Calculations on Nd$_2$HgO$_4$ (No. 12) (calculated at 600 K) with DFT-r2SCAN yield a κ$_L$ ∥ a (within one 100 nm grain) of 2.4 W/(m K), a lattice thermal conductivity κ$_L$ of an individual 100 nm crystallite along the b axis of 2.1 W/(m K) and a κ$_L$ ∥ c (within one 100 nm grain) of 2.2 W/(m K).
Calculations on Sr2MnUO6 (P21/c) (at 300 K) with r2SCAN+U yield a κ$_L$ ∥ a (within one 100 nm grain) of 2.3 W/(m K), a lattice thermal conductivity κ$_L$ of an individual 100 nm crystallite along the b axis of 2.1 W/(m K) and a κ$_L$ ∥ c (within one 100 nm grain) of 2.3 W/(m K).